First-principles data

BeZnSi₂P₄ (I4̄, no. 82), (211) surface by DFT-r2SCAN -> γ_surf 1.15 J/m^2